Calculated properties

Q: What does r2SCAN give for Gd3AsO7 (Pnma, orthorhombic)?
A: The lowest optical vibration is 55 cm⁻¹.